Calculated properties

compound & symmetry & method & bare intraband plasma frequency ħω_p [eV] & minimum principal-axis bare plasma energy ħω_p,min [eV] & lowest plasmon energy [eV] & −ε′/ε″ (633 nm) & α_s (opaque sample) [%] & visible light transmittance of a 10 nm film [%] \\
\hline
LaYMg6 & P-6m2 & r²SCAN & 2.65 & 2.56 & 11.10 & 0.53 & 35 & 27 \\
SrMgAg4In2 & R-3m, No. 166 & r²SCAN & 5.98 & 4.75 & 8.18 & 0.98 & 27 & 33 \\
Hf2NbB2 & P4/mbm & r²SCAN & 4.78 & 4.30 & 21.06 & 0.27 & 40 & 35 \\
MgPd6Sb2 & P-62m, No. 189 & r²SCAN & 4.23 & 3.94 & 17.50 & 0.53 & 39 & 29 \\